DFT results

- UIrSi3 (space group I4mm): r2SCAN resistivity–mean free path product along the worst axis 33.5 ×10⁻¹⁶ Ω m²
- PtY₃Te (space group #11): r²SCAN+rVV10 plasma energy 1.74 eV, rms Fermi velocity ⟨v_F²⟩^(1/2) 2.22 ×10⁵ m/s, ρ0λ product 39.4 ×10⁻¹⁶ Ω m², minimum plasma frequency 1.38 eV, largest principal plasma frequency 1.92 eV, resistivity–mean free path product along the best axis 32.4 ×10⁻¹⁶ Ω m²